Simulation summary

LDA+SOC gives B2 CoFe (Pm-3m) a net magnetic moment of 4.33 μB per formula unit.